SnBr2 in P-3m1 by r2SCAN with the gap of HSE06, with independent particles => imaginary part of the film's refractive index at 248 nm 1.53, optical constant n of the film at a wavelength of 248 nm 3.18
NaCr3O8 in C2/m by r2SCAN+U with the gap of HSE06, with independent particles => imaginary part of the film's refractive index at 248 nm 1.09, optical constant n of the film at a wavelength of 248 nm 2.56
orthorhombic Hf$_{2}$ZnN in Cmcm, #63 by r2SCAN, with independent particles => imaginary part of the film's refractive index at 248 nm 1.64, optical constant n of the film at a wavelength of 248 nm 1.96